According to r2SCAN+rVV10, the cadmium bromide (0001) (P6_3mc) [4H polytype]/rubidium bromide (100) (Fm-3m) interface has a work of separation of 0.178 J/m², a shortest distance across of 3.72 Å and an interface dipole of 0.0502 eV. At the r2SCAN+rVV10 level, the FeCo(110) (Pm-3m)/tin(IV) fluoride (001) (I4/mmm) interface (remark: this method failed a lab check: work of separation) shows a work of separation of 0.746 J/m². According to r2SCAN+rVV10, R-3m PtCoO2(01-12) on P21/c ZrO2(11-1) (remark: this method failed a lab check: work of separation) has a work of separation of 1.70 J/m². According to r2SCAN+rVV10, P3121 BaZnO2(0001) on Pmc21 ScAlN2(100) [wurtzite (11-20)] has a work of separation of 2.29 J/m², a shortest distance across of 1.90 Å and an interface dipole of -0.15 eV. At the r2SCAN+rVV10 level, the HgCdTe2(100) (P-4m2) [zincblende (110)]/K2HgO2(001) (I4/mmm) interface shows a work of separation of 0.18 J/m², a shortest distance across of 3.33 Å and an interface dipole of 0.95 eV. According to r2SCAN+rVV10, the palladium(111) (Fm-3m)/BiCuS2(001) (Pnma) interface (remark: this method failed a lab check: work of separation) has a work of separation of 1.73 J/m². At the r2SCAN+rVV10 level, the tantalum nitride (10-11) (P-62m)/niobium dioxide (100) (I4_1/a) interface (remark: this method failed a lab check: work of separation) shows a work of separation of 2.02 J/m². According to r2SCAN+rVV10, the Ga2AsP(112) (P-4m2) [zincblende (110)]/zinc germanium phosphide (110) (I-42d) interface, lattice match 3 has a work of separation of 1.94 J/m², a shortest distance across of 2.32 Å and an interface dipole of -0.13 eV. At the r2SCAN+rVV10 level, the zirconium diboride (0001) (P6/mmm)/Cu3Al(021) (Pmmn) interface shows a work of separation of 3.82 J/m², a shortest distance across of 2.55 Å and a contact potential of -0.07 eV. According to r2SCAN+rVV10, Pm-3m HoHg(110) on Ama2 Sr2GeSe4(100), fit 2 (remark: this method failed a lab check: work of separation) has a work of separation of 1.68 J/m². At the r2SCAN+rVV10 level, the gold(III) oxide (110) (Fdd2)/cesium lead bromide (010) (Pnma) interface shows a work of separation of 1.50 J/m², a shortest distance across of 2.17 Å and an interface dipole of -0.516 eV. According to r2SCAN+rVV10, the titanium carbide (100) (Fm-3m)/CaCd2P2(0001) (P-3m1) interface (remark: this method failed a lab check: work of separation) has a work of separation of 0.87 J/m². At the r2SCAN+rVV10 level, the Na2PtO2(011) (Immm)/gallium nitride (10-10) (P6_3mc) interface shows a work of separation of 1.63 J/m², a shortest distance across of 2.10 Å and an interface dipole of -3.86 eV. At the r2SCAN+rVV10 level, the calcium oxide (100) (Fm-3m)/strontium titanate (100) (Pm-3m) interface shows a work of separation of 1.27 J/m², a shortest distance across of 2.14 Å and an interface dipole of -2.45 eV. According to r2SCAN+rVV10, Pm-3m TiIr3(100) on P-1 CaGe2O5(010) (remark: this method failed a lab check: work of separation) has a work of separation of 2.33 J/m². According to r2SCAN+rVV10, the copper dialuminide (101) (I4/mcm)/gallium arsenide (110) (F-43m) interface (remark: this method failed a lab check: work of separation) has a work of separation of 1.22 J/m².